DFT results

With PET-OMat-S (machine-learned potential), we obtain for MgTiAgTl (F-43m) a unit cell volume of 314.6 Å³ and a number of atoms in the cell of 16.
With PET-OMat-S (machine-learned potential), we obtain for tetragonal Sc2CH2 (#119) a unit cell volume of 173.6 Å³ and a number of formula units Z of 2.
Calculations on tetragonal BaCaP (#129) with DFT-r2SCAN yield a unit cell volume (Z = 2) of 181.3 Å³ and a volume per atom of 30.21 Å³.
With DFT-r2SCAN, we obtain for tetragonal HfTe (#129) a unit cell volume of 103.2 Å³ and a number of atoms in the cell of 4.
Calculations on KNdPdO3 (C2/m) with DFT-r2SCAN yield a unit cell volume (Z = 4) of 374.6 Å³.
With DFT-r2SCAN, we obtain for Nb4Fe5Ge3 (C2/m) a unit cell volume (24 atoms) of 340.1 Å³.
Calculations on monoclinic hafnium diselenide (#14) with DFT-PBEsol yield a unit cell volume (Z = 4) of 268.0 Å³.
Calculations on L21 Co2ZnGe with DFT-r2SCAN yield a unit cell volume (16 atoms) of 184.3 Å³.
Calculations on orthorhombic Hf2GeNbO8 (#38) with DFT-PBEsol yield a unit cell volume (Z = 2) of 259.4 Å³ and a volume per atom of 10.81 Å³.
With SevenNet-l3i5 (machine-learned potential), we obtain for hexagonal Zr3NiCu2Al3 (#189) a unit cell volume of 149.0 Å³ and a number of formula units Z of 1.
Calculations on orthorhombic CsInSn2Br6 (#26) with r2SCAN+rVV10 yield a unit cell volume (Z = 2) of 713.2 Å³ and a volume per atom of 35.66 Å³.
With r2SCAN+D3(BJ), we obtain for monoclinic CsLiSnBr4Cl2 (#5) a unit cell volume of 627.6 Å³, a number of atoms in the cell of 18 and a volume per atom of 34.87 Å³.
Calculations on orthorhombic WRuCoCu (#47) with PET-OMat-S (machine-learned potential) yield a unit cell volume of 52.02 Å³ and a number of atoms in the cell of 4.
Calculations on cubic MgSc2O4 (#227) with DFT-r2SCAN yield a unit cell volume of 669.2 Å³ and a number of formula units Z of 8.
With DFT-r2SCAN, we obtain for trigonal Rh2CCl2 (#164) a unit cell volume of 81.30 Å³ and a number of formula units Z of 1.
Calculations on CuW2O7 (C2/c) with r2SCAN+rVV10 yield a unit cell volume of 455.2 Å³ and a number of atoms in the cell of 40.
Calculations on rhombohedral Cd5Se4Te (#166) with HISS yield a unit cell volume (hexagonal axes, 30 atoms) of 711.5 Å³.
Calculations on tetragonal La4GeS3 (#139) with DFT-r2SCAN yield a unit cell volume of 431.5 Å³ and a number of atoms in the cell of 16.
Calculations on orthorhombic GaAl2P3 (#44) with DFT-PBEsol yield a unit cell volume (12 atoms) of 243.9 Å³ and a volume per atom of 20.33 Å³.
With r2SCAN+rVV10, we obtain for orthorhombic RbBaP (#60) a unit cell volume of 840.7 Å³ and a number of atoms in the cell of 24.
With PET-OMat-S (machine-learned potential), we obtain for trigonal SrZn2P2 (#164) a unit cell volume (Z = 1) of 104.7 Å³.
Calculations on cubic WNi (#221) with DFT-PBEsol yield a unit cell volume of 26.12 Å³, a number of atoms in the cell of 2 and a volume per atom of 13.06 Å³.
With DFT-r2SCAN, we obtain for Mn3Pt4Al (I4/mmm) a unit cell volume (Z = 2) of 234.9 Å³.
With PBE+U, we obtain for NdAgNi6O8 (R-3) a unit cell volume (hexagonal axes) of 568.3 Å³ and a number of formula units Z of 3.
Calculations on hexagonal dihafnium sulfide (#194) with DFT (LDA) yield a unit cell volume (6 atoms) of 109.4 Å³.
Calculations on tetragonal LiV2F6 (#136) with r2SCANh yield a unit cell volume (Z = 2) of 200.0 Å³.
With PET-OMat-S (machine-learned potential), we obtain for tetragonal ZrTi2ZnIn2 (#139) a unit cell volume of 457.3 Å³, a number of atoms in the cell of 24 and a volume per atom of 19.05 Å³.
Calculations on triclinic Cu8In4Al4OTe15 (#1) with HSEsol yield a unit cell volume (32 atoms) of 874.2 Å³.
Calculations on β-mercury sulfide (#216) with Stillinger-Weber (force field) yield a unit cell volume of 201.0 Å³ and a number of formula units Z of 4.
Calculations on trigonal NiCuIn (#156) with DFT (LDA) yield a unit cell volume (6 atoms) of 80.30 Å³ and a volume per atom of 13.38 Å³.
With DFT-PBEsol, we obtain for zinc-blende SiGe a unit cell volume (8 atoms) of 169.8 Å³.
With DFT-r2SCAN, we obtain for orthorhombic RhPtSn2 (#26) a unit cell volume (8 atoms) of 153.6 Å³.